First-principles data

orthorhombic Rh₂O₃ (rhodium(III) oxide) [Pbcn] / r²SCAN / distance to the next valence band: 0.01 eV
Eu2PdH4 [Pnma] / HSE / theoretical least direct gap: 1.86 eV
cubic Sr₂Rh [Fm3̄m] / r²SCAN / theoretical band gap: 0.00 eV
tetragonal ScPdIn₂ [I4/mmm] / r²SCAN / shear modulus: 28.3 GPa / Young's modulus: 76.3 GPa / Poisson ratio: 0.35 / density: 7.83 g/cm³ / hydrostatic bulk modulus: 83.8 GPa / universal anisotropy index: 1.1